Computed values

pyrite-type NiSe₂ / optB86b-vdW / cell volume V (Z = 4) 205.8 Å³
LiBF₄ (No. 141) / r2SCAN+rVV10 / cell volume V (24 atoms) 222.2 Å³ / volume per atom 9.260 Å³